Calculated properties

| Compound | Space group | Method | Colour CIELAB (L*) | Colour CIELAB (a*) | Colour CIELAB (b*) | Colour CIELAB (C*) |
|---|---|---|---|---|---|---|
| SnIn3Cu4 | Pmm2 | r²SCAN | 89 | -2 | 0.00 | 2 |
| Pt3Bi2S2 | C2/m | r²SCAN | 75 | 0.00 | 5 | 5 |
| MoGaGe | Fdd2 | r²SCAN | 76 | -3 | 7 | 7 |
| WRh3Ga2 | P4/mmm | r²SCAN | 80 | 3 | 4 | 5 |
| Y4Ag3In2 | C2/m | r²SCAN | 77 | 1 | 3 | 3 |
| Ti2V4C3P3 | C2/c | r²SCAN | 76 | 2 | 4 | 5 |
| IrUSi3 | I4mm | r²SCAN | 76 | 0.00 | 0.00 | 0.00 |
| TmOsB4 | Pbam | r²SCAN | 69 | 1 | -2 | 2 |
| tetragonal CoSe | - | r2SCAN+rVV10 | 67 | 4 | -1 | 4 |
| CrBaS2 | P4/nmm | r²SCAN | 49 | -2 | -4 | 5 |
| Ta5Sb4 | I4/m | r²SCAN | 75 | 1 | 4 | 4 |
| Ca3Mg7Ga4 | C2/m | r²SCAN | 83 | 0.00 | -1 | 1 |
| GaScSi | C2/m | r²SCAN | 79 | 1 | 2 | 2 |
| In4AgMg3 | C2/m | r²SCAN | 94 | 0.00 | 0.00 | 1 |
| Sn5Ru2Sc4 | P2/m | r²SCAN | 79 | 1 | 1 | 2 |
| HfMoN | P4/nmm | r²SCAN | 70 | 6 | -6 | 9 |